| crystal | symmetry | lab value | functional | result |
|---|---|---|---|---|
| high-temperature tetragonal niobium oxyphosphate (NbO(PO4)) | - | - | r2SCAN, harmonic | band-edge frequency ratio f$_{upper}$/f$_{lower}$ of the first phononic bandgap calculated with r2SCAN (1 if no gap exists) 1.07; vibrational zero-point energy at the r²SCAN level 90.7 meV/atom; harmonic vibrational entropy at 298 K from r2SCAN 111.3 J/(mol K) |
| Ca$_{2}$SiO$_{4}$ (dicalcium silicate) | Pna2$_{1}$ | Ca2SiO4 (γ, Pnma): heat capacity = 126.8 J/(mol K) (298.15 K) | a learned potential, harmonic, at constant volume, on a structure that the potential relaxed and DFT didn't | harmonic heat capacity at 298 K by a learned potential 124.6 J/(mol K) |